First-principles data

Ba2AgAl (space group P21/m, #11)
functional: r²SCAN
silver electric field gradient (V_zz): -16.2 ×10²¹ V/m²
silver electric field gradient (EFG) asymmetry parameter: 0.10
aluminum electric field gradient (V_zz): -1.10 ×10²¹ V/m²
aluminum electric field gradient (EFG) asymmetry parameter: 1
absolute value of eQV_zz/h at the aluminum nucleus: 3.89 MHz
highest pure quadrupole resonance frequency of aluminum: 1.03 MHz

CaBiCr2O8 (space group F222, #22)
functional: r2SCAN+U
ρλ along the worst axis: 353 ×10⁻¹⁶ Ω m²
transport spin polarization: 100 %

Cu2AlBS4 (space group C2, #5)
functional: HSE06
a-axis lattice constant: 7.303 Å
b-axis lattice constant: 9.795 Å
unit-cell parameter c: 5.166 Å
D_calc: 3.726 g cm⁻³
average distance from each atom to its closest neighbor: 2.072 Å

BiSb3O8 (space group C2, #5), +3% (001) biaxial strain
functional: PBEsol
lowest optical phonon frequency at Γ (imaginary shown as negative): 48.39 cm-1
mean electronic dielectric constant ε_∞: 5.654
long-wavelength index of refraction (isotropic average): 2.378